Computed values

DFT (r2SCAN) gives Sr2Pt4SnAs3 in P-4m2 a Pt–As nearest-neighbor distance of 2.48 Å, a Pt–Sn nearest-neighbor distance of 2.65 Å and a Sr–Pt nearest-neighbor distance of 3.34 Å.